{"compound": "perovskite GaO3Pr", "method": "HSE06 with independent particles, at long wavelengths", "static-limit birefringence Δn(0) at the HSE06 independent-particle level": 0.031, "zero-frequency refractive index n(0) from HSE06 bands in the IPA": 2.01}